Computed values

## amorphous Ge28As18Si11Se43
r2SCAN+D3 results
remark: a learned potential made the glass
ΔE_form: -0.125 eV per atom

## S-Ge-Si-Se glass (34 at.% Ge, 14 at.% Si and 11.4 at.% Se, balance S)
r2SCAN+D3 results
remark: a learned potential made the glass
ΔE_form: -0.293 eV per atom

## S-As-Si glass (26 at.% As and 5 at.% Si, balance S)
r2SCAN+D3 results
remark: a learned potential made the glass
ΔE_form: -0.131 eV per atom

## Se-Sb glass (31 at.% Sb, balance Se)
r2SCAN+rVV10 results
per-atom formation energy: -0.116 eV per atom

## silicon aluminum yttrium oxide glass (Si0.46Al0.41Y0.13O1.73)
DFT-r2SCAN results
remark: a learned potential made the glass
ΔE_form: -3.108 eV per atom

## Te-Ge-Si-Ga glass (15 at.% Ge, 12 at.% Si and 5 at.% Ga, balance Te)
r2SCAN+D3 results
remark: a learned potential made the glass
ΔE_form: 0.007 eV per atom

## Si17.5Ta14.3O62.7N5.5 glass
DFT-r2SCAN results
remark: a learned potential made the glass
ΔE_form: -2.738 eV per atom

## La24.8Si14O53.2N8 glass
DFT-r2SCAN results
remark: a learned potential made the glass
ΔE_form: -3.195 eV per atom

## Si30.3Ta3.2Sc1.8O51.8N12.9 glass
DFT-r2SCAN results
remark: a learned potential made the glass
ΔE_form: -2.509 eV per atom